First-principles data

Q: What does HSE06, as a correction to r2SCAN+rVV10 give for the (010) surface of BiBO3 (space group P21/c) (against: water) (remark: about 1.0 eV less on a face of like energy)?
A: The surface ionisation energy by HSE06 is 6.48 eV and the surface electron affinity by HSE06 is 2.01 eV.